Zr7CeO16 in P1, temperature: 300 by Boltzmann equation in PET-OMat, on a structure that the potential relaxed and DFT didn't => coherence (tunnelling) conductivity normalised to total κ_L at 300 K (BTE, MLIP force constants) 22.78 %, MLIP-BTE ratio of four-phonon to total scattering for heat-conducting modes at T = 300 K 3.4 %, Λ at κ_cum/κ_L = 0.5 (MLP-based phonon BTE, 300 K) 21.5 nm, κ_L along a at 300 K (MLIP, BTE) 3.86 W/mK, bb component of the lattice thermal conductivity tensor at 300 K (BTE with MLIP force constants) 3.83 W/mK, lattice thermal conductivity κ_L in the c direction at 300 K from the phonon BTE with a machine learning interatomic potential 3.92 W/mK
titanium(IV) carbonate in Pa-3, temperature: 300 by Boltzmann equation in PET-MAD, on a structure that the potential relaxed and DFT didn't => coherence (tunnelling) conductivity normalised to total κ_L at 300 K (BTE, MLIP force constants) 42.00 %, MLIP-BTE ratio of four-phonon to total scattering for heat-conducting modes at T = 300 K 24.0 %, Λ at κ_cum/κ_L = 0.5 (MLP-based phonon BTE, 300 K) 3.4 nm, κ_L along a at 300 K (MLIP, BTE) 1.45 W/mK, bb component of the lattice thermal conductivity tensor at 300 K (BTE with MLIP force constants) 1.45 W/mK, lattice thermal conductivity κ_L in the c direction at 300 K from the phonon BTE with a machine learning interatomic potential 1.45 W/mK
Sr10KGeSb9 in Iba2, temperature: 300 by Boltzmann equation in PET-MAD, on a structure that the potential relaxed and DFT didn't => coherence (tunnelling) conductivity normalised to total κ_L at 300 K (BTE, MLIP force constants) 47.38 %, MLIP-BTE ratio of four-phonon to total scattering for heat-conducting modes at T = 300 K 9.7 %, Λ at κ_cum/κ_L = 0.5 (MLP-based phonon BTE, 300 K) 13.2 nm, κ_L along a at 300 K (MLIP, BTE) 0.42 W/mK, bb component of the lattice thermal conductivity tensor at 300 K (BTE with MLIP force constants) 0.40 W/mK, lattice thermal conductivity κ_L in the c direction at 300 K from the phonon BTE with a machine learning interatomic potential 0.41 W/mK
CaSi8C8 in P-3m1, temperature: 300 by Boltzmann equation in PET-MAD, on a structure that the potential relaxed and DFT didn't => coherence (tunnelling) conductivity normalised to total κ_L at 300 K (BTE, MLIP force constants) 0.37 %, MLIP-BTE ratio of four-phonon to total scattering for heat-conducting modes at T = 300 K 1.8 %, Λ at κ_cum/κ_L = 0.5 (MLP-based phonon BTE, 300 K) 102.5 nm, κ_L along a at 300 K (MLIP, BTE) 130.44 W/mK, bb component of the lattice thermal conductivity tensor at 300 K (BTE with MLIP force constants) 130.44 W/mK, lattice thermal conductivity κ_L in the c direction at 300 K from the phonon BTE with a machine learning interatomic potential 50.67 W/mK